Within r2SCAN meta-GGA, the gallium oxide Ga6O [R-3m] is found to have a formation energy of -0.37 eV per atom.
cesium hexafluoroosmate(V) (CsOsF6) [R-3m] (in the FrOsF6 lattice) was studied in DFT (PBEsol), where its lowest zone-center optical phonon frequency (negative if imaginary) equals 10.15 cm-1.
Within r2SCAN meta-GGA, YMgPt6 [P4/mmm] is found to have a nearest-neighbour bond length d(Mg–Pt) of 2.76 Å, a d_NN(Pt–Pt) of 2.76 Å and a nearest-neighbour bond length d(Y–Pt) of 2.85 Å.
Hole transport in calcium indium phosphide CaIn2P2 [P6_3/mmc] was studied in r2SCAN + SOC (remark: The undoped crystal's own electrons and holes change the coefficient by 10 μV/K or more up to 10¹⁸ per cm³ at 900 K, and the second set's often at heavier doping and lower temperature too. Those values hang on the gap, and on giving electrons and holes the same relaxation time. r2SCAN usually makes a gap too narrow), where its Seebeck coefficient at 300 K and a carrier concentration of 1e+18 cm⁻³ equals 358 μV/K, its Seebeck coefficient at 300 K and a carrier concentration of 1e+19 cm⁻³ equals 172 μV/K and its Seebeck coefficient at 300 K and a carrier concentration of 1e+20 cm⁻³ equals 48 μV/K.
beta-tungsten hexachloride was studied in r2SCAN+rVV10, where its E_hull equals 0.0 meV atom⁻¹, its cohesion energy equals 3.44 eV per atom, its ρ_calc equals 3.74 g/cm3 and its formation energy per atom including spin-orbit coupling equals -1.112 eV per atom. Experiment gives it a density of 3.52 g/cm³. Experiment gives WCl6 (R-3) a formation enthalpy of -602.5 kJ/mol (298 K).
the yttrium copper aluminum germanide Y3CuAl3Ge2 [P-62m] was studied in r2SCAN meta-GGA, where its formation energy equals -0.73 eV per atom.
Within HSE06 + SOC, hole transport in RhAsTe [P2_13] is found to have a largest ratio of power factor to scattering time at 300 K with a thermopower of at least 100 μV/K in magnitude of 23 ×10¹⁰ W/(m K² s).
A random solid solution of Sn0.242Ti0.758Se2 [P-3m1] was studied in HSE06 hybrid DFT, where its calculated energy gap equals 0.50 eV.
Within r2SCAN+rVV10, tetragonal KN3(001) covered by cubic TiN(100) is found to have a minimum atom–atom distance between film and substrate of 2.44 Å and an interfacial dipole shift of 0.35 eV.
Within r2SCAN meta-GGA, the yttrium magnesium selenide Y5MgSe6 [C2/m] is found to have an average QTAIM charge of Y of 1.68 e, an average QTAIM charge of Mg of 1.68 e and an average QTAIM charge of Se of -1.68 e.
Within r2SCAN + SOC, conduction electrons in calcium arsenide CaAs [P-62m] (remark: The undoped crystal's own electrons and holes change the coefficient by 10 μV/K or more up to 10¹⁹ per cm³ at 300 K, up to 10²⁰ at 600 K and up to 10²⁰ at 900 K, and the second set's often at heavier doping and lower temperature too. Those values hang on the gap, and on giving electrons and holes the same relaxation time. r2SCAN can close a real gap. HSE06 gives these bands a gap of 0.27 eV) is found to have a Seebeck coefficient at 900 K and a carrier concentration of 1e+18 cm⁻³ of -143 μV/K, a Seebeck coefficient at 900 K and a carrier concentration of 1e+19 cm⁻³ of -151 μV/K, a Seebeck coefficient at 900 K and a carrier concentration of 1e+20 cm⁻³ of -186 μV/K and a Seebeck coefficient at 900 K and a carrier concentration of 1e+21 cm⁻³ of -101 μV/K.
Within TPSS, TaRhAu intermetallic [I4mm] ((001) in-plane biaxial strain of -3.6%) is found to have a calculated energy gap of 0.00 eV.
Within r2SCAN with HSE06 band edges, an Al atom occupying a Zr lattice site (Al(Zr)) in antipolar orthorhombic zirconia is found to have a ZPL energy for electron capture by the 0 charge state of 4.28 eV, an avg. phonon energy (e⁻ capture at q = 0) of 59 meV and a photoluminescence peak energy for radiative recombination of a conduction-band electron with the defect in charge state 0 of 3.34 eV.
Within r2SCAN meta-GGA, Ta2Nb5Pt intermetallic [I4/mmm] is found to have a D(E_F) of 0.69 per eV per atom.
Within AM05, MnPd intermetallic [Pm-3m] is found to have a formation energy of -0.23 eV per atom.
The (0001) surface of Zr6CoGa2 [P-62m] (ending in Zr3Ga2 over Zr3Co) was studied in r2SCAN meta-GGA, where its work function equals 3.32 eV.
the chromium rhodium oxide CrRhO4 [Cmmm] was studied in r2SCAN+U, where its modulus of rigidity equals 107 GPa, its Young modulus equals 281 GPa, its Poisson's ratio ν equals 0.31, its ρ_calc equals 6.08 g/cm3, its bulk modulus B equals 242 GPa and its universal elastic anisotropy (A_U) equals 3.1.
Within r2SCAN+rVV10, Ca2SrBaSb2O (100) [I4mm] (4.8 Å thick) is found to have a conduction band minimum below the vacuum level of 1.57 eV.
Hf4CuAg intermetallic [P4/mmm] was studied in r2SCAN meta-GGA, where its density of states at the Fermi level with spin-orbit coupling equals 0.47 per eV per atom.
Within HSE06 hybrid DFT, PbRbIO6 (0001) [P6_322] (a half-occupied layer of Rb termination above 3 O, from the bulk band edges) is found to have a conduction band minimum below the vacuum level of 3.11 eV.
YGaSi2 [P4/mmm] was studied in r2SCAN meta-GGA, where its ρλ along the c-axis equals 9.336 10⁻¹⁶ Ω m².
Holes in LiNbO2 [P63/mmc] was studied in r2SCAN + SOC, where its Seebeck coefficient at 600 K and a carrier concentration of 1e+18 cm⁻³ equals 559 μV/K, its Seebeck coefficient at 600 K and a carrier concentration of 1e+19 cm⁻³ equals 362 μV/K, its Seebeck coefficient at 600 K and a carrier concentration of 1e+20 cm⁻³ equals 177 μV/K and its Seebeck coefficient at 600 K and a carrier concentration of 1e+21 cm⁻³ equals 57 μV/K.
Within r2SCAN+rVV10 shifted to the HSE06 gap, the rubidium thallium bromide Rb3TlBr4 [I4/mmm] is found to have a n(0) of 1.76, an electronic part of the relative permittivity (ε_el) of 3.08, an index of refraction at 589 nm of 1.80, a birefringence Δn at long wavelengths of 0.013, a birefringence Δn at 589 nm of 0.021 and an Abbe number of 22.
BaCuZnGa [R3m] was studied in r2SCAN meta-GGA, where its EFG V_zz (Ba) equals -16.9 ×10²¹ V/m², its Ba quadrupolar asymmetry parameter η_Q equals 0.00, its magnitude of e²qQ/h at the Ba site equals 96.4 MHz, its max. NQR freq. (Ba) equals 48.2 MHz, its EFG V_zz (Cu) equals 6.43 ×10²¹ V/m² and its Cu quadrupolar asymmetry parameter η_Q equals 0.00.